TlMoF4 (P4/mmm) by r2SCAN+U => magnetization M 0.00 μ_B/atom
BaPd3Al2 (P6/mmm) by r²SCAN => magnetization M 0.00 μ_B/atom
Cu₄TiS₄ (I4̄2m) by r²SCAN => magnetization M 0.00 μ_B/atom
NaLi₃SiO₄ (I4₁/a) by r²SCAN => magnetization M 0.00 μ_B/atom
Hf₄H₇ (P4̄3m) by r²SCAN => magnetization M 0.00 μ_B/atom
TlCu₂PdO₄ (I4/mmm) by HSE06+D3 => magnetization M 0.00 μ_B/atom
AuI (aurous iodide) (P4₂/ncm) by r2SCAN+D4 => magnetization M 0.00 μ_B/atom
W₂O₂BrCl₃ (Cm) by r2SCAN+rVV10 => magnetization M 0.00 μ_B/atom